Calculated properties

Within r²SCAN, YCoAsH (P4/nmm, no. 129) is found to have a net moment of 0.20 μB per atom. Within r2SCAN+rVV10, CsYZnTe3 (Cmcm, no. 63) (remark: without LO-TO splitting) is found to have a top optical phonon of 198 cm⁻¹. Within AM05, the (110) face of Sc3AuAl2 (P4/mmm, no. 123) (9.6 Å film) is found to have a density of states within about 0.2 eV of the Fermi level of 0.892 states/eV per atom. Within r2SCAN+rVV10, ZnNiTe (R3m, no. 160) is found to have a mean Bader charge (Zn) of 0.38 e, a mean Bader charge (Ni) of -0.15 e and a mean Bader charge (Te) of -0.23 e.